Calculated properties

Compound & Space group & Method & Remark & Total spin moment [μB per formula unit] \\
\hline
Pu3Ge & P4mm & rev-vdW-DF2 & - & 0.00 \\
trigonal InCo5Ca24O36 & P-3 & r2SCAN+U & the magnetic order is undecided & 4.00 \\
orthorhombic CuCoO4 & Cmmm & revPBE & another spin order may be lower & 2.04 \\
trigonal PoTe2 & P-3m1 & r2SCAN+D4 & - & 0.00 \\
rhombohedral Sn8Te7S & R3m & r2SCAN+rVV10 & - & 0.00 \\
B19 CdMg & - & r2SCAN & - & 0.00 \\
SrAg4Sb2 & R-3m & PBE & - & 0.00 \\
orthorhombic NiLa2O3F2 & Cccm & r2SCAN+U & - & 0.00 \\
tetragonal GaFe2Mn & P4/mmm & r2SCAN & - & 8.15 \\
monoclinic RuLa4Si & C2/c & r2SCAN & - & 0.47 \\
hexagonal AlV3C2 & P63/mmc & r2SCAN & - & 0.00 \\
orthorhombic Au5Co & Cmmm & LDA & not the ground state & 1.68 \\
CsAg2As & I41/amd & HSEsol & - & 0.00 \\
rhombohedral IrFe3Zr2 & R-3m & r2SCAN & - & 6.63 \\
cubic MnTlCs2Cl6 & Fm-3m & MS2 & other calculations of this phase find no net moment & 4.0 \\
MnZn2 & P6/mmm & r2SCAN & - & 0.00 \\
fergusonite yttrium orthoniobate & C2/c & r2SCANh & - & 0.00 \\
tetragonal Pt3Pd3CoMn & P-4m2 & PBEsol & another spin order may be lower & 7.36 \\
BaVSi3O9 & Cc & r2SCAN+U & the magnetic order is undecided & 1.00 \\
monoclinic Al2C3N6 & C2/m & r2SCAN & - & 0.00 \\
monoclinic NaB3O5 (sodium triborate) & P21 & r2SCAN & - & 0.00 \\
tetragonal Mn13O24P2 & I4122 & HSE06 & - & 53.00 \\
BaCd2As2 & I4/mmm & r2SCAN & - & 0.00 \\
trigonal Y3N & P3m1 & r2SCAN & the magnetic order is undecided & 1.27 \\
rhombohedral NpHICl & R3m & r2SCAN+rVV10 & - & 0.00 \\
Li2PtAg2 & R-3m & r2SCAN & - & 0.00 \\
triclinic Ti2Fe3Li5O10 & P1 & r2SCAN+U & - & 0.00 \\
cubic Os6Pb4O19 & I23 & r2SCAN & - & 0.00 \\
tetragonal Cu9Mn2Sb & P4/mmm & r2SCAN & another spin order may be lower & 9.03 \\
orthorhombic CdCaK2Sb2 & Pmc21 & r2SCAN+rVV10 & - & 0.00 \\
tetragonal NbTi4Ge3 & I4/mcm & r2SCAN & - & 0.00 \\
NaInTe2 & I-42d & r2SCAN+rVV10 & - & 0.00 \\